Computed values

Task: estimate the r2SCAN+rVV10 result for melt-quenched amorphous Ge₄₃Sb₅Te₄₄S₈ (remark: a learned potential made the glass).
Answer: mass density (ρ) 5.323 g/cm³, Young modulus 30.4 GPa, mean coordination number ⟨r⟩ 2.92, mean bond length 2.665 Å and ΔE_f 0.0206 eV per atom

Task: estimate the r²SCAN result for Cu₄SiP₈ in I4₁/a.
Answer: distance between nearest phosphorus atoms 2.18 Å, shortest Si–P distance 2.25 Å and shortest Cu–P distance 2.26 Å

Q: What does r²SCAN give for Ca2Pt3CuSi4 in P-4m2?
A: The ħΩ_p is 4.9 eV, the rms Fermi velocity is 0.65 ×10⁶ m/s, the N_↑(E_F) + N_↓(E_F) is 0.37 per eV per atom, the EPC constant λ is 0.55, the transport EPC parameter is 0.59 and the λ_tr-weighted median phonon energy is 10 meV.

Task: estimate the r²SCAN result for WO₅Te in Cc (remark: without LO-TO splitting).
Answer: highest-frequency Γ mode without LO–TO splitting 997 cm-1